Calculated properties

## antifluorite K2S
PET-OMAD-S (machine-learned potential) results
lowest zone-center optical phonon frequency (negative if imaginary): 125.0 cm⁻¹
average linear thermal expansion coefficient at 300 K: 32.18 ppm/°C
thermodynamic Grüneisen parameter γ_th at 300 K: 1.568
heat capacity at 300 K under constant pressure: 75.72 J/(mol K)
S(298.15 K): 119.16 J/(mol K)
experimental value: heat capacity = 18.193 cal/(mol K) (298 K)

## ReOCl3 (C2/m)
a learned potential, harmonic, on a structure that the potential relaxed and DFT didn't results
edge ratio ν_high/ν_low of the lowest-lying vibrational band gap predicted by an ML potential (1 for a gapless spectrum): 1.14
vibrational zero-point energy calculated with a machine learning force field: 45.6 meV/atom
MLIP vibrational entropy S_vib at 298 K: 144.0 J/(mol K)